First-principles data

| compound | space group | functional | result |
|---|---|---|---|
| clinopyroxene CaGe2MnO6 | - | r2SCAN | cell volume (Z = 4) 494.4 Å³ |
| O12Pb2SnSrTlV3 | P-1 | r2SCAN | cell volume 670.8 Å³; number of atoms in the cell 40 |
| Sb7Te | R3m | r2SCAN+rVV10 | cell volume (hexagonal axes, 24 atoms) 731.0 Å³ |
| Ca2IrGaN | P4/mmm | PBEsol | cell volume 92.25 Å³; number of atoms in the cell 5 |